We ran r²SCAN on La₂RhGe (space group P2₁/m) and found that its free-carrier plasma frequency is 2.65 eV, its rms Fermi velocity ⟨v_F²⟩^(1/2) is 3.60 ×10⁵ m/s, its ρλ is 26.9 ×10⁻¹⁶ Ω m², its ħω_p,min is 1.69 eV, its maximum plasma frequency is 3.40 eV and its ρ × λ (best axis) is 17.1 ×10⁻¹⁶ Ω m².
We ran r²SCAN on TiPt₆Zn (space group P4/mmm) and found that its free-carrier plasma frequency is 4.50 eV, its rms Fermi velocity ⟨v_F²⟩^(1/2) is 4.16 ×10⁵ m/s, its ρλ is 11.0 ×10⁻¹⁶ Ω m², its ħω_p,min is 4.28 eV, its maximum plasma frequency is 4.61 eV and its ρ × λ (best axis) is 10.7 ×10⁻¹⁶ Ω m².
When RbK₃(O₂)₃ (space group R3̄c) is calculated with r²SCAN, the free-carrier plasma frequency is 0.43 eV, the rms Fermi velocity ⟨v_F²⟩^(1/2) is 0.38 ×10⁵ m/s, the ρλ is 108 ×10⁻¹⁶ Ω m², the ħω_p,min is 0.32 eV, the maximum plasma frequency is 0.60 eV and the ρ × λ (best axis) is 59.9 ×10⁻¹⁶ Ω m².
When Sc₃MgAg (space group Cmcm) is calculated with r²SCAN, the free-carrier plasma frequency is 2.77 eV, the rms Fermi velocity ⟨v_F²⟩^(1/2) is 3.01 ×10⁵ m/s, the ρλ is 21.0 ×10⁻¹⁶ Ω m², the ħω_p,min is 2.31 eV, the maximum plasma frequency is 3.12 eV and the ρ × λ (best axis) is 17.2 ×10⁻¹⁶ Ω m².
We ran r²SCAN on Ni₃Si (space group Pmmn) and found that its free-carrier plasma frequency is 4.63 eV, its rms Fermi velocity ⟨v_F²⟩^(1/2) is 4.08 ×10⁵ m/s, its ρλ is 9.66 ×10⁻¹⁶ Ω m², its ħω_p,min is 4.18 eV, its maximum plasma frequency is 4.99 eV and its ρ × λ (best axis) is 8.26 ×10⁻¹⁶ Ω m².
When Co₃NiAs₁₂ (space group R3̄) is calculated with r²SCAN, the free-carrier plasma frequency is 1.71 eV, the rms Fermi velocity ⟨v_F²⟩^(1/2) is 2.63 ×10⁵ m/s, the ρλ is 47.3 ×10⁻¹⁶ Ω m², the ħω_p,min is 1.48 eV, the maximum plasma frequency is 1.82 eV and the ρ × λ (best axis) is 42.7 ×10⁻¹⁶ Ω m².
We ran r²SCAN on La₂RuRh₃P₄ (space group P4̄m2) and found that its free-carrier plasma frequency is 3.51 eV, its rms Fermi velocity ⟨v_F²⟩^(1/2) is 4.34 ×10⁵ m/s, its ρλ is 18.7 ×10⁻¹⁶ Ω m², its ħω_p,min is 1.77 eV, its maximum plasma frequency is 4.11 eV and its ρ × λ (best axis) is 13.7 ×10⁻¹⁶ Ω m².
When Pd₃PtSe₈ (space group R3̄m) is calculated with r2SCAN+rVV10, the free-carrier plasma frequency is 1.51 eV, the rms Fermi velocity ⟨v_F²⟩^(1/2) is 3.33 ×10⁵ m/s, the ρλ is 73.8 ×10⁻¹⁶ Ω m², the ħω_p,min is 1.47 eV, the maximum plasma frequency is 1.59 eV and the ρ × λ (best axis) is 64.1 ×10⁻¹⁶ Ω m².
When YMgZr₂N (space group P4/mmm) is calculated with r²SCAN, the free-carrier plasma frequency is 3.78 eV, the rms Fermi velocity ⟨v_F²⟩^(1/2) is 4.71 ×10⁵ m/s, the ρλ is 16.5 ×10⁻¹⁶ Ω m², the ħω_p,min is 3.72 eV, the maximum plasma frequency is 3.90 eV and the ρ × λ (best axis) is 15.8 ×10⁻¹⁶ Ω m².
When SrRh₆Ga₁₂ (space group R3̄m) is calculated with r²SCAN, the free-carrier plasma frequency is 3.27 eV, the rms Fermi velocity ⟨v_F²⟩^(1/2) is 5.04 ×10⁵ m/s, the ρλ is 25.7 ×10⁻¹⁶ Ω m², the ħω_p,min is 3.03 eV, the maximum plasma frequency is 3.39 eV and the ρ × λ (best axis) is 24.6 ×10⁻¹⁶ Ω m².
When AgCu₂GaTe₄ (space group I4̄2m) is calculated with r2SCAN+rVV10, the free-carrier plasma frequency is 3.55 eV, the rms Fermi velocity ⟨v_F²⟩^(1/2) is 4.59 ×10⁵ m/s, the ρλ is 19.7 ×10⁻¹⁶ Ω m², the ħω_p,min is 3.51 eV, the maximum plasma frequency is 3.63 eV and the ρ × λ (best axis) is 18.6 ×10⁻¹⁶ Ω m².
We ran r²SCAN on Zr₆BAs₂ (space group P6̄2m) and found that its free-carrier plasma frequency is 2.28 eV, its rms Fermi velocity ⟨v_F²⟩^(1/2) is 4.10 ×10⁵ m/s, its ρλ is 40.1 ×10⁻¹⁶ Ω m², its ħω_p,min is 1.30 eV, its maximum plasma frequency is 3.50 eV and its ρ × λ (best axis) is 17.6 ×10⁻¹⁶ Ω m².
When Y₃Se (space group R3̄m) is calculated with r2SCAN+rVV10, the free-carrier plasma frequency is 2.00 eV, the rms Fermi velocity ⟨v_F²⟩^(1/2) is 2.51 ×10⁵ m/s, the ρλ is 33.6 ×10⁻¹⁶ Ω m², the ħω_p,min is 1.42 eV, the maximum plasma frequency is 2.24 eV and the ρ × λ (best axis) is 27.4 ×10⁻¹⁶ Ω m².
When Ca₃ZnAl₃ (space group C2/m) is calculated with r²SCAN, the free-carrier plasma frequency is 3.17 eV, the rms Fermi velocity ⟨v_F²⟩^(1/2) is 4.29 ×10⁵ m/s, the ρλ is 22.3 ×10⁻¹⁶ Ω m², the ħω_p,min is 2.38 eV, the maximum plasma frequency is 4.00 eV and the ρ × λ (best axis) is 14.4 ×10⁻¹⁶ Ω m².
We ran r²SCAN on SrNi₂BiSb (space group P2₁/m) and found that its free-carrier plasma frequency is 3.53 eV, its rms Fermi velocity ⟨v_F²⟩^(1/2) is 4.31 ×10⁵ m/s, its ρλ is 18.6 ×10⁻¹⁶ Ω m², its ħω_p,min is 2.16 eV, its maximum plasma frequency is 4.06 eV and its ρ × λ (best axis) is 14.2 ×10⁻¹⁶ Ω m².
We ran r2SCAN+rVV10 on Sn5Sb4As (space group I4/mmm) and found that its free-carrier plasma frequency is 7.58 eV, its rms Fermi velocity ⟨v_F²⟩^(1/2) is 13.1 ×10⁵ m/s, its ρλ is 11.8 ×10⁻¹⁶ Ω m², its ħω_p,min is 7.57 eV, its maximum plasma frequency is 7.60 eV and its ρ × λ (best axis) is 11.5 ×10⁻¹⁶ Ω m².